Computed values

Sc2ReSi2 in No. 127 was studied in r2SCAN, where its perceptual lightness L* equals 74, its a* value equals 3, its CIELAB b* (+ yellow, − blue) equals -4 and its colour coordinate C* (CIELAB) equals 5.
Ba3YPd2O9 in No. 164 was studied in r2SCAN, where its mean Ba Bader volume equals 21.9 Å^3, its mean Y Bader volume equals 11.6 Å^3, its mean Pd Bader volume equals 10.4 Å^3 and its mean O Bader volume equals 12.5 Å^3.
Within r²SCAN+rVV10, BiB4O6(OH)3 in No. 2 is found to have a C44 of 24.9 GPa, a C55 of 30.3 GPa, a C66 of 31.7 GPa, a C14 of 9.1 GPa, a C15 of -19.9 GPa and a C16 of -17.3 GPa.
CaW2B6 in No. 71 was studied in r2SCAN, where its calculated Eg equals 0.0 eV.
CsAlSe2 in No. 40 was studied in r2SCAN, where its minimum optical phonon frequency ω_min at the Γ point (imaginary modes negative) equals 21.27 cm⁻¹, its relative permittivity εr (electronic contribution, averaged over directions) equals 3.316 and its static refractive index n(0) averaged over directions equals 1.821.
Within r²SCAN+U, Cs2CrH4F10 in No. 14 is found to have a mean Cs Bader volume of 34.7 Å^3, a mean Cr Bader volume of 6.3 Å^3, a mean H Bader volume of 1.0 Å^3 and a mean F Bader volume of 16.5 Å^3.
Within r²SCAN+SOC, electrons as charge carriers in BiCuZrS4 in No. 74 (remark: The undoped crystal's own electrons and holes change the coefficient by 10 μV/K or more up to 10¹⁸ per cm³ at 600 K and up to 10¹⁹ at 900 K, and the second set's often at heavier doping and lower temperature too. Those values hang on the gap, and on giving electrons and holes the same relaxation time. r2SCAN usually makes a gap too narrow. HSE06 gives these bands a gap of 0.87 eV) is found to have a thermoelectric power at 600 K and a carrier density of 1e+18 cm⁻³ of -263 uV/K, a thermoelectric power at 600 K and a carrier density of 1e+19 cm⁻³ of -300 uV/K, a thermoelectric power at 600 K and a carrier density of 1e+20 cm⁻³ of -154 uV/K and a thermoelectric power at 600 K and a carrier density of 1e+21 cm⁻³ of -47 uV/K.
Ti4MoGeSi2 in No. 44 (-2.4% (001) biaxial strain) was studied in r2SCAN, where its volume equals 15 Å³ per atom.
Within r2SCAN, Zr5Pb3S in No. 193 is found to have a real part of the dielectric function at 633 nm of 5.3 and an ε2 at 633 nm of 18.
Within r²SCAN+rVV10 with HSE06 band edges, an O monovacancy in C12H10Dy2O16 in No. 2 (2i Wyckoff site with reduced coordinates (0.02, 0.82, 0.51)) (remark: 4f levels left out) is found to have a transition level (2+/0) above Ev of 2.04 eV and a transition level (2+/0) below Ec of 2.67 eV.
Within r²SCAN+rVV10, a film of Th(111) [Fm-3m] on Fe4N(111) [Pm-3m] is found to have a work of separation W_sep of 3.64 J/m², a minimum distance across the interface d_min of 2.13 angstrom and a work function difference (Th minus Fe4N) of -2.07 eV.
The (20-1) surface of La4Ga2O9 in P21/c (ending in GaO2 over La4O5) was studied in r2SCAN, where its surface energy γ equals 1.0 J/m².